| compound | space group | theory | result |
|---|---|---|---|
| CrSb3(PO4)6 | R3 | r²SCAN+U | P 3p electron count per atom (filled states) 1.1; P 3p-band center vs. VBM (occupied states) -6.24 eV; O 2p electron count per atom (filled states) 5.0; O 2p-band center vs. VBM (occupied states) -3.88 eV |
| Ag9InAl2 | P4/mmm | r²SCAN | Al 3p electron count per atom (filled states) 2.6; centre of gravity of the occupied Al 3p states with respect to the Fermi energy -3.50 eV |
| Ba2RhPt3As4 | P-4m2 | r²SCAN | Ba 5p electron count per atom (filled states) 6.0; centre of gravity of the occupied Ba 5p states with respect to the Fermi energy -13.24 eV; Rh 4d electron count per atom (filled states) 8.5; centre of gravity of the occupied Rh 4d states with respect to the Fermi energy -2.29 eV; Pt 5d electron count per atom (filled states) 9.0; centre of gravity of the occupied Pt 5d states with respect to the Fermi energy -3.65 eV |
| Ga2PtMg6 | No. 189 | r²SCAN | Pt 5d electron count per atom (filled states) 9.5; centre of gravity of the occupied Pt 5d states with respect to the Fermi energy -3.46 eV; Ga 4s electron count per atom (filled states) 1.7; centre of gravity of the occupied Ga 4s states with respect to the Fermi energy -6.10 eV; Ga 4p electron count per atom (filled states) 3.3; centre of gravity of the occupied Ga 4p states with respect to the Fermi energy -2.49 eV |
| Pd7MgSb2As2 | No. 139 | r²SCAN | Pd 4d electron count per atom (filled states) 9.3; centre of gravity of the occupied Pd 4d states with respect to the Fermi energy -3.14 eV; Sb 5s electron count per atom (filled states) 1.8; centre of gravity of the occupied Sb 5s states with respect to the Fermi energy -9.20 eV; Sb 5p electron count per atom (filled states) 3.1; centre of gravity of the occupied Sb 5p states with respect to the Fermi energy -3.19 eV |
| La3Fe2Ga3 | C2/m | r²SCAN | Ga 4s electron count per atom (filled states) 1.2; centre of gravity of the occupied Ga 4s states with respect to the Fermi energy -6.22 eV; Ga 4p electron count per atom (filled states) 2.1; centre of gravity of the occupied Ga 4p states with respect to the Fermi energy -1.82 eV |
| Cu3NiMg4 | No. 123 | r²SCAN | Ni 3d electron count per atom (filled states) 9.1; centre of gravity of the occupied Ni 3d states with respect to the Fermi energy -1.47 eV; Cu 3d electron count per atom (filled states) 9.9; centre of gravity of the occupied Cu 3d states with respect to the Fermi energy -3.21 eV |
| LaZnBiO | P4/nmm | r²SCAN | Bi 6s electron count per atom (filled states) 1.8; Bi 6s-band center vs. VBM (occupied states) -11.38 eV; Bi 6p electron count per atom (filled states) 4.3; Bi 6p-band center vs. VBM (occupied states) -2.74 eV; O 2p electron count per atom (filled states) 4.7; O 2p-band center vs. VBM (occupied states) -4.70 eV |
| CrBaF4 | No. 140 | r²SCAN+U | Ba 5p electron count per atom (filled states) 5.9; Ba 5p-band center vs. VBM (occupied states) -11.65 eV; Cr 3d electron count per atom (filled states) 4.3; Cr 3d-band center vs. VBM (occupied states) -0.98 eV; F 2p electron count per atom (filled states) 5.8; F 2p-band center vs. VBM (occupied states) -4.74 eV |
| NpO3 | No. 140 | r²SCAN+U | Np 6d electron count per atom (filled states) 1.5; Np 6d-band center vs. VBM (occupied states) -3.13 eV; Np 5f electron count per atom (filled states) 3.6; Np 5f-band center vs. VBM (occupied states) -1.38 eV; O 2p electron count per atom (filled states) 4.4; O 2p-band center vs. VBM (occupied states) -2.23 eV |
| La6P5Te | No. 12 | r²SCAN+rVV10 | La 5d electron count per atom (filled states) 1.9; La 4f electron count per atom (filled states) 0.2; centre of gravity of the occupied La 4f states with respect to the Fermi energy -2.01 eV; P 3p electron count per atom (filled states) 3.9; centre of gravity of the occupied P 3p states with respect to the Fermi energy -2.23 eV; Te 5s electron count per atom (filled states) 1.5 |
| K2LiIn3I6 | C2/m | r²SCAN+rVV10 | K 3p electron count per atom (filled states) 6.0; K 3p-band center vs. VBM (occupied states) -13.59 eV; In 5s electron count per atom (filled states) 2.0; In 5s-band center vs. VBM (occupied states) -2.84 eV; In 5p electron count per atom (filled states) 1.0; I 5p electron count per atom (filled states) 5.5 |
| Cs6SnCl8 | R-3 | r²SCAN+rVV10 | Cs 5p electron count per atom (filled states) 6.0; Cs 5p-band center vs. VBM (occupied states) -7.25 eV; Sn 5s electron count per atom (filled states) 1.9; Sn 5s-band center vs. VBM (occupied states) -4.29 eV; Sn 5p electron count per atom (filled states) 1.3; Cl 3p electron count per atom (filled states) 5.7 |
| Ga5FeTi | No. 123 | r²SCAN | Ga 4p electron count per atom (filled states) 2.1; centre of gravity of the occupied Ga 4p states with respect to the Fermi energy -4.39 eV |
| Sn5In7Ba | No. 44 | r²SCAN | Sn 5s electron count per atom (filled states) 1.6; centre of gravity of the occupied Sn 5s states with respect to the Fermi energy -6.62 eV; Sn 5p electron count per atom (filled states) 2.5; centre of gravity of the occupied Sn 5p states with respect to the Fermi energy -3.06 eV |
| Sb4O5Cl2 | P21/c | r²SCAN+rVV10 | Sb 5s electron count per atom (filled states) 1.6; Sb 5s-band center vs. VBM (occupied states) -6.48 eV; Sb 5p electron count per atom (filled states) 1.5; Sb 5p-band center vs. VBM (occupied states) -4.07 eV; O 2p electron count per atom (filled states) 5.0; O 2p-band center vs. VBM (occupied states) -3.85 eV |
| Au3KS2 | No. 164 | r²SCAN+rVV10 | K 3p electron count per atom (filled states) 6.0; K 3p-band center vs. VBM (occupied states) -14.46 eV; Au 5d electron count per atom (filled states) 9.6; Au 5d-band center vs. VBM (occupied states) -3.85 eV; S 3p electron count per atom (filled states) 4.7; S 3p-band center vs. VBM (occupied states) -3.82 eV |
| ZnBaAs2 | No. 139 | r²SCAN+rVV10 | Ba 5p electron count per atom (filled states) 6.0; centre of gravity of the occupied Ba 5p states with respect to the Fermi energy -13.26 eV; Zn 3d electron count per atom (filled states) 10; centre of gravity of the occupied Zn 3d states with respect to the Fermi energy -7.48 eV; As 4s electron count per atom (filled states) 1.8; centre of gravity of the occupied As 4s states with respect to the Fermi energy -10.33 eV |
| CdPd2Gd | No. 194 | r²SCAN | Gd 5d electron count per atom (filled states) 2.1; centre of gravity of the occupied Gd 5d states with respect to the Fermi energy -2.50 eV; Gd 4f electron count per atom (filled states) 7.0; centre of gravity of the occupied Gd 4f states with respect to the Fermi energy -5.50 eV; Pd 4d electron count per atom (filled states) 9.4; centre of gravity of the occupied Pd 4d states with respect to the Fermi energy -3.02 eV |
| AlNi2Y | No. 59 | r²SCAN | Y 4d electron count per atom (filled states) 2.1; centre of gravity of the occupied Y 4d states with respect to the Fermi energy -2.48 eV; Ni 3d electron count per atom (filled states) 8.9; centre of gravity of the occupied Ni 3d states with respect to the Fermi energy -1.99 eV; Al 3p electron count per atom (filled states) 2.5; centre of gravity of the occupied Al 3p states with respect to the Fermi energy -3.00 eV |
| InSb3F18 | No. 165 | r²SCAN+rVV10 | In 5s electron count per atom (filled states) 0.4; In 5s-band center vs. VBM (occupied states) -5.45 eV; In 5p electron count per atom (filled states) 0.5; In 5p-band center vs. VBM (occupied states) -3.58 eV; Sb 5s electron count per atom (filled states) 0.6; Sb 5s-band center vs. VBM (occupied states) -6.84 eV |
| Ti2Mn2RbO7 | No. 44 | r²SCAN+U | O 2p electron count per atom (filled states) 5.0; centre of gravity of the occupied O 2p states with respect to the Fermi energy -4.54 eV |
| C26H34N2O4S4 | No. 2 | r²SCAN+rVV10 | C 2p electron count per atom (filled states) 2.8; C 2p-band center vs. VBM (occupied states) -5.64 eV; H 1s electron count per atom (filled states) 0.7; H 1s-band center vs. VBM (occupied states) -5.84 eV; O 2p electron count per atom (filled states) 4.3; O 2p-band center vs. VBM (occupied states) -4.75 eV |
| Li20Si3P3S23Cl | No. 6 | r²SCAN | Si 3p electron count per atom (filled states) 2.2; P 3p electron count per atom (filled states) 2.8; S 3p electron count per atom (filled states) 4.9; S 3p-band center vs. VBM (occupied states) -2.14 eV; Cl 3p electron count per atom (filled states) 5.5; Cl 3p-band center vs. VBM (occupied states) -4.41 eV |
| Np2S3 | No. 62 | r²SCAN | Np 6d electron count per atom (filled states) 2.0; Np 5f electron count per atom (filled states) 4.2; centre of gravity of the occupied Np 5f states with respect to the Fermi energy -0.85 eV; S 3p electron count per atom (filled states) 4.5; centre of gravity of the occupied S 3p states with respect to the Fermi energy -3.58 eV |
| CuPO3F | No. 2 | r²SCAN | F 2p electron count per atom (filled states) 5.5; F 2p-band center vs. VBM (occupied states) -5.54 eV |
| ZrScPSe | No. 160 | r²SCAN | Se 4p electron count per atom (filled states) 4.7; centre of gravity of the occupied Se 4p states with respect to the Fermi energy -4.59 eV |
| Ba3Ge2Sb2 | No. 71 | r²SCAN+rVV10 | Sb 5s electron count per atom (filled states) 1.7; centre of gravity of the occupied Sb 5s states with respect to the Fermi energy -9.19 eV; Sb 5p electron count per atom (filled states) 4.2; centre of gravity of the occupied Sb 5p states with respect to the Fermi energy -2.38 eV |
| Ba2CmMoO6 | No. 2 | r²SCAN+U | Mo 4d electron count per atom (filled states) 3.5; Mo 4d-band center vs. VBM (occupied states) -4.91 eV; O 2p electron count per atom (filled states) 5.0; O 2p-band center vs. VBM (occupied states) -3.61 eV |
| Pd5Ca4Ba | No. 123 | r²SCAN | Ba 5p electron count per atom (filled states) 6.0; centre of gravity of the occupied Ba 5p states with respect to the Fermi energy -13.71 eV; Pd 4d electron count per atom (filled states) 9.7; centre of gravity of the occupied Pd 4d states with respect to the Fermi energy -2.51 eV |
| Rb2Yb2SbP | P4mm | r²SCAN+rVV10 | Rb 4p electron count per atom (filled states) 6.0; Rb 4p-band center vs. VBM (occupied states) -13.34 eV; Yb 5d electron count per atom (filled states) 1.6; Yb 4f electron count per atom (filled states) 13.9; Yb 4f-band center vs. VBM (occupied states) -0.08 eV; Sb 5s electron count per atom (filled states) 1.5 |
| Rh2Sr | No. 194 | r²SCAN | Rh 4d electron count per atom (filled states) 8.5; centre of gravity of the occupied Rh 4d states with respect to the Fermi energy -2.10 eV |